Calculations on Hf₃PtS₇Te in R3m with r²SCAN+rVV10 yield a unit cell volume (hexagonal axes) of 822.2 Å³, a number of formula units Z of 3 and a volume per atom of 22.84 Å³.

Calculations on NaLi₂TaSSe₃ in Cm with r2SCAN meta-GGA yield a unit cell volume (16 atoms) of 546.3 Å³ and a volume per atom of 34.15 Å³.

Calculations on CoZr₂N₂Se₂ in R3̄m with r2SCAN meta-GGA yield a unit cell volume (hexagonal axes) of 334.3 Å³ and a number of formula units Z of 3.

With r²SCAN-L, we obtain for Nb₄RhCu in Cmmm a unit cell volume (Z = 2) of 200.4 Å³ and a volume per atom of 16.70 Å³.

With r²SCAN+D3(BJ), we obtain for BiIn3S2Te4 in R3m a unit cell volume (hexagonal axes) of 873.9 Å³ and a number of formula units Z of 3.

Calculations on Rh₄NiSi₂ in R3̄m with PET-OMat-S (machine-learned potential) yield a unit cell volume (hexagonal axes, 21 atoms) of 285.2 Å³ and a volume per atom of 13.58 Å³.

Calculations on Sn₃Si₅ in Cmm2 with SCAN yield a unit cell volume of 400.1 Å³ and a number of formula units Z of 2.

With r2SCAN meta-GGA, we obtain for Zn₂Al₂S₅ in P2₁ a unit cell volume of 373.9 Å³ and a number of atoms in the cell of 18.

With r2SCAN meta-GGA, we obtain for BiAlCl₆ in R3 a unit cell volume (hexagonal axes) of 673.7 Å³ and a number of atoms in the cell of 24.

With r2SCAN meta-GGA, we obtain for LiCo₃Ga₄ in Im3̄m a unit cell volume (16 atoms) of 191.2 Å³.

Calculations on sodium tantalum oxide in Amm2 with DFT (PBEsol) yield a unit cell volume (Z = 2) of 123.5 Å³.

Calculations on Tl₅Pb₃Cl₁₂ in P6̄2m with r²SCAN+rVV10 yield a unit cell volume of 595.8 Å³, a number of formula units Z of 1 and a volume per atom of 29.79 Å³.

Calculations on zinc(II) selenide in I4/m with HSE06 hybrid DFT yield a unit cell volume of 441.6 Å³ and a number of formula units Z of 8.

Calculations on DyNi₄Sn in Cmmm with PET-OMat-S (machine-learned potential) yield a unit cell volume (12 atoms) of 182.3 Å³.

With PET-OMat-S (machine-learned potential), we obtain for VIr₃ in P6₃/mmc a unit cell volume (Z = 2) of 112.7 Å³.

With r²SCAN+rVV10, we obtain for C₂₀H₂₂Br₂I₂N₈O₄S₂ in P1̄ a unit cell volume (Z = 1) of 686.4 Å³ and a volume per atom of 11.44 Å³.

With r²SCAN+rVV10, we obtain for AlB2-type HfB2 in P6/mmm a unit cell volume (3 atoms) of 29.49 Å³.

Calculations on delta-HAlO₂ in Pmn2₁ with DFT (PBE) yield a unit cell volume (8 atoms) of 58.04 Å³.

Calculations on SrZrN₂ in R3̄m with r2SCAN meta-GGA yield a unit cell volume (hexagonal axes) of 174.8 Å³ and a number of atoms in the cell of 12.

Calculations on Co₂NiPd in Pmm2 with DFT (PBEsol) yield a unit cell volume of 46.30 Å³ and a number of formula units Z of 1.

With r2SCAN meta-GGA, we obtain for UFeAl in P6̄2m a unit cell volume (Z = 3) of 155.3 Å³.

Calculations on Sc₃SnB in Pm3̄m with r²SCAN+rVV10 yield a unit cell volume of 99.55 Å³ and a number of formula units Z of 1.

Calculations on Cu₃In₂GaSe₆ in P4̄m2 with DFT (PBEsol) yield a unit cell volume of 279.1 Å³ and a number of formula units Z of 1.

With PBE+D3, we obtain for GaAl₂PAs₂ in Cm a unit cell volume of 268.1 Å³, a number of formula units Z of 2 and a volume per atom of 22.34 Å³.